Computed values

Compound & Symmetry & Method & Mean imaginary part of the interband dielectric function from 800 to 2500 nm \\
\hline
La4GeTe3 & I4/mmm & r2SCAN+rVV10 & 4.9 \\